DFT results

LaInO3 (P63/mmc) / r2SCAN / mh (∥ ab): 3.4 m0 / m*h,∥c: 2.7 m0
FrCoTiOF5 (Imma) / r2SCAN+U / mh* along b: 12 m0
Ca1 O3 V1 (P-1) / r2SCAN+U / hole effective mass at 26° from [11−1]: 3.7 m0 / mh* (9° from b*): 6.4 m0 / effective mass of holes at 14° to the c-axis: 14 m0
C16H22N2O20P4Zn3 (P-1) / r2SCAN+rVV10 / hole effective mass at 20° from [101]: 9.2 m0 / hole effective mass at 16° from [10−1]: 15 m0
Ce1 Li2 Na1 Sb2 (P-3m1) / r2SCAN / mh (∥ ab): 28 m0 / m*h,∥c: 5.1 m0
ordered Cs0.5K1.5CdSn (Pm) / r2SCAN / effective mass of holes at 20° to the c-axis: 0.69 m0 / mh* along b: 1.8 m0 / mh* (20° from a*): 5.0 m0
Na6Si2Se7 (C2/c) / r2SCAN+rVV10 / hole effective mass at 19° from [10−1]: 2.5 m0 / hole effective mass at 10° from [101]: 7.7 m0 / mh* along b: 8.2 m0
Cs2 O2 Pd1 Rb1 (Pnnm) / r2SCAN+rVV10 / hole effective mass along the a axis: 4.9 m0 / m*h,∥c: 6.2 m0 / mh* along b: 19 m0
KAgPS3 (C2/m) / r2SCAN+rVV10 / mh* along b: 0.47 m0 / hole effective mass at 14° from [101]: 0.83 m0 / hole effective mass at 10° from [10−1]: 3.1 m0
Fe1 Mo1 O4 (C2) / r2SCAN+U / hole effective mass at 20 degrees from the direction perpendicular to the ab plane: 24 m0
Br1 Cl2 La1 (P2_1/m) / r2SCAN+rVV10 / hole effective mass at 11° from [101]: 1.4 m0 / mh* along b: 2.1 m0 / hole effective mass at 8° from [10−1]: 12 m0
K2HoWO4(PO4) (Ibca) / r2SCAN / hole effective mass along the a axis: 2.0 m0 / mh* along b: 4.5 m0
Ca5 Mn8 O13 (R3m) / r2SCAN+U / mh (∥ ab): 2.2 m0
CdGaF5·7H2O (P-1) / r2SCAN+rVV10 / hole effective mass at 30° from [1−11]: 12 m0 / hole effective mass at 14° from [011]: 29 m0
K5CoO2Se (P4/mmm) / r2SCAN+rVV10 / mh (∥ ab): 17 m0
CaInTaO5 (C2/c) / r2SCAN / mh* (11° from a*): 2.1 m0 / effective mass of holes at 11° to the c-axis: 4.4 m0